Crystal & Symmetry & Theory & Cell volume V [Å³] & Number of atoms in the cell & Volume per atom [Å³] \\
\hline
SnSiO4 & P21 & PBE & 199.3 & 12 & 16.61 \\